With DD-r2SCANH with spin-orbit coupling, we obtain for Bi3TiNbO9 (P21) a smallest vertical gap relative to the band gap E$_g$, both from DD-r2SCANH of 0.20 eV.